Simulation summary

DFT (r2SCAN) run on Fe2Ni3Si (R-3m) finished: density = 7.61 g/cm³, energy above competing phases = 93 meV/atom, cohesive energy = 4.87 eV/atom, states at Fermi level = 0.56 per eV per atom
DFT (r2SCAN) run on EuCuP (P63/mmc) finished: density = 7.03 g/cm³, energy above competing phases = -106 meV/atom, cohesive energy = 4.18 eV/atom, states at Fermi level = 0.42 per eV per atom